First-principles data

At the r2SCAN+rVV10 level, Ba2S (space group P4/nmm) shows a bulk elastic modulus of 22 GPa.
At the r²SCAN level, BNRuY (space group P4/nmm) shows a bulk elastic modulus of 210 GPa.
According to r²SCAN, Al17Au3La5 (space group I4mm) has a bulk elastic modulus of 84 GPa.
According to r²SCAN, As4ScY2Zr (space group P2/m) has a bulk elastic modulus of 95 GPa.
In the lab, CsPbCl3 (Pm-3m) shows a bulk modulus of 20.5 GPa (cubic perovskite, single crystal, 323 K, adiabatic, Hill average from single-crystal elastic constants, ultrasonic pulse). At the PBE+D3 level, cubic caesium lead chloride shows a bulk elastic modulus of 24 GPa.
According to r²SCAN, C3Cr2Ta2 (space group C2/m) has a bulk elastic modulus of 222 GPa.
According to PET-MAD-S 1.6 (machine-learned potential), Nb2RhAl3 (space group P63/mmc) has a bulk elastic modulus of 164 GPa.
According to r²SCAN, Zr2Ni2Ag (space group P4/mbm) has a bulk elastic modulus of 143 GPa.
At the GGA-PBEsol level, NiV8 (space group I4/mmm) shows a bulk elastic modulus of 204 GPa.
At the r²SCAN level, CN8Zr7 (space group C2/m) shows a bulk elastic modulus of 200 GPa.
At the r²SCAN level, Lu3NbO7 (space group P-1) shows a bulk elastic modulus of 170 GPa.
At the r²SCAN level, Ti3PdPt2ZnIn2 (space group Amm2) shows a bulk elastic modulus of 148 GPa.
At the SevenNet-l3i5+D3(BJ) (machine-learned potential) level, LaYCu2O4 (space group P-3m1) shows a bulk elastic modulus of 110 GPa.
According to r2SCAN+rVV10, C12H14Cl2I4N2Pb (space group P2_1/c) has a bulk elastic modulus of 12 GPa.
At the r2SCAN+rVV10 level, Al4Te2Se3 (space group C2/m) shows a bulk elastic modulus of 59 GPa.
According to PET-OMAD-S (machine-learned potential), HfPtSi (space group P-62m) has a bulk elastic modulus of 182 GPa.
According to r²SCAN, LiPd2Tl (space group I4/mmm) has a bulk elastic modulus of 106 GPa.
At the GGA-PBEsol level, Ir3Zn (space group Pmmm) shows a bulk elastic modulus of 302 GPa.
At the r²SCAN level, ZnSeO4 (space group Cmcm) shows a bulk elastic modulus of 71 GPa.
According to r²SCAN, Ca2LaBiO6 (space group P21/c) has a bulk elastic modulus of 117 GPa.
At the r²SCAN level, Ga5HfRh (space group P4/mmm) shows a bulk elastic modulus of 121 GPa.
According to r²SCAN, BrEu3O4 (space group Cmcm) has a bulk elastic modulus of 98 GPa.
According to MACE-MPA-0 (machine-learned potential), CuHfZn4 (space group P6/mmm) has a bulk elastic modulus of 104 GPa.
According to r²SCAN, NbO6RhSr2 (space group R-3) has a bulk elastic modulus of 184 GPa.
At the r²SCAN level, La5Sn3 (space group I4/mcm) shows a bulk elastic modulus of 45 GPa.
At the r2SCAN+U level, BiCo8F4O16P3 (space group P1) shows a bulk elastic modulus of 114 GPa.
According to r²SCAN, Ba8GaIn2 (space group C2/m) has a bulk elastic modulus of 15 GPa.
According to r²SCAN, C3Mo2Ti2 (space group R-3m) has a bulk elastic modulus of 276 GPa.
At the r²SCAN level, GeLuTi (space group P4/nmm) shows a bulk elastic modulus of 100 GPa.
According to r²SCAN, Br2Ca6IN3 (space group P-3m1) has a bulk elastic modulus of 59 GPa.
At the r²SCAN level, MoPd2Pt (space group I4/mmm) shows a bulk elastic modulus of 249 GPa.
According to PET-OMat-S (machine-learned potential), N2TaZn (space group P4/mmm) has a bulk elastic modulus of 273 GPa.